First-principles data

| formula | space group | functional | result |
|---|---|---|---|
| BiTl2K2 | C2/c | r²SCAN+rVV10 | volume of the conventional unit cell 729.0 Å³; number of formula units Z 4 |
| half-Heusler PtYSb | - | DFT (PBE) | cell volume V 290.2 Å³; number of formula units Z 4; volume per atom 24.18 Å³ |
| CuCo2Ca2O5 | Amm2 | DFT (r2SCAN) | unit cell volume 235.5 Å³; number of atoms in the cell 20 |
| Ac2GeI2 | R-3m | r²SCAN+rVV10 | unit cell volume (hexagonal axes) 618.4 Å³; number of atoms in the cell 15 |